Simulation summary

Sc$_{2}$Sb$_{2}$Se$_{3}$Te$_{3}$ (#160) / PBE+D3(BJ) / unit cell volume (hexagonal axes) 807.8 Å³ / number of formula units Z 3
ZrTiSSe$_{3}$ (#8) / HSE06+D3(BJ) / cell volume V (12 atoms) 259.0 Å³
BiGaSe$_{2}$Te (#160) / PBE+D3(BJ) / unit cell volume (hexagonal axes) 390.5 Å³ / number of formula units Z 3
LuTaP$_{2}$Cl$_{2}$ (#166) / PET-OMat-S (machine-learned potential) / volume of the conventional unit cell (hexagonal axes) 385.6 Å³ / number of atoms in the cell 18
In$_{2}$Po$_{3}$ (#44) / r²SCAN+rVV10 / volume of the unit cell (10 atoms) 384.3 Å³
Sn2GeSi (R3m) / r²SCAN / unit cell volume (hexagonal axes) 337.1 Å³ / number of atoms in the cell 12 / volume per atom 28.09 Å³
NaCuGaBO4 (I-4) / HSE06 / conventional cell volume 162.2 Å³ / number of atoms in the cell 16 / volume per atom 10.14 Å³
InGaScN$_{3}$ (#4) / PET-OMat-S+D3(BJ) (machine-learned potential) / conventional cell volume 164.8 Å³ / number of atoms in the cell 12
Sn2AsSe (R-3m) / HSE06 / cell volume V (hexagonal axes) 300.9 Å³ / number of atoms in the cell 12 / volume per atom 25.08 Å³
Ba$_{2}$AuIn$_{7}$ (#115) / PET-OMAD-S (machine-learned potential) / volume of the unit cell (Z = 1) 281.9 Å³ / volume per atom 28.19 Å³
YSb (#216) / r²SCAN+rVV10 / unit cell volume (8 atoms) 329.7 Å³
IrTe5 (C2/m) / PET-OMat-S (machine-learned potential) / cell volume 349.9 Å³ / number of atoms in the cell 12
Au5Ag4 (I4/mmm) / r²SCAN+D4 / volume of the unit cell 308.9 Å³ / number of atoms in the cell 18 / volume per atom 17.16 Å³
Sn4SSe3 (P-1) / rVV10 (remark: doubtful: the k-mesh, or the interpolation on it, may be too coarse) / cell volume V 444.2 Å³ / number of formula units Z 2
MgZnO$_{2}$ (#2) / rigid-ion Morse (force field) / volume of the conventional unit cell 148.6 Å³ / number of formula units Z 4
Zn$_{2}$SSe (#25) / Stillinger-Weber (force field) / conventional cell volume 256.7 Å³ / number of formula units Z 3